Calculated properties

With r²SCAN+rVV10, we obtain for a BaAu2O4(112)/InSb(110) stack a shortest interatomic distance across the interface of 1.96 angstrom and an interfacial dipole energy of 0.614 eV.
Calculations on a ZrGeO4(001)/trigonal GeO2(10-11) stack with r²SCAN+rVV10 yield a shortest interatomic distance across the interface of 1.83 angstrom.
Calculations on Pbcn W2C(101) on P-3m1 La2O3(01-11) with r²SCAN+rVV10 yield a shortest interatomic distance across the interface of 1.97 angstrom and an interfacial dipole energy of 2.43 eV.
Calculations on a Ni2In3(0001)/GaP(111)B stack with r²SCAN+rVV10 yield a shortest interatomic distance across the interface of 2.59 angstrom and an interfacial dipole energy of -0.0652 eV.
With r²SCAN+rVV10, we obtain for a tetragonal YSi2(103)/YOF(0001) stack a shortest interatomic distance across the interface of 2.33 angstrom and an interfacial dipole energy of 0.69 eV.
With r²SCAN+rVV10, we obtain for a ZrRu(110)/AlInP2(112) [zincblende (110)] stack a shortest interatomic distance across the interface of 2.42 angstrom and an interfacial dipole energy of -0.14 eV.
Calculations on an YB6(111)/hexagonal GaN(11-20) stack with r²SCAN+rVV10 yield a shortest interatomic distance across the interface of 1.52 angstrom and an interfacial dipole energy of -0.687 eV.
With r²SCAN+rVV10, we obtain for Pnma Fe3C(110) on P-3m1 BaMg2P2(10-11) a shortest interatomic distance across the interface of 2.28 angstrom and an interfacial dipole energy of 2.24 eV.
Calculations on a TiAl3(112)/MgB7(011) stack with r²SCAN+rVV10 yield a shortest interatomic distance across the interface of 2.18 angstrom and an interfacial dipole energy of -0.62 eV.
Calculations on Fm-3m TiN(100) on Pnma PbCl2(100) with r²SCAN+rVV10 yield a shortest interatomic distance across the interface of 2.60 angstrom and an interfacial dipole energy of -1.56 eV.
Calculations on Fd-3m YIr2(110) on Pnma ScAlO3(001) with r²SCAN+rVV10 yield a shortest interatomic distance across the interface of 2.08 angstrom and an interfacial dipole energy of 0.726 eV.
With r²SCAN+rVV10, we obtain for a TiTc(110)/CaS(100) stack a shortest interatomic distance across the interface of 2.48 angstrom and an interfacial dipole energy of 2.34 eV.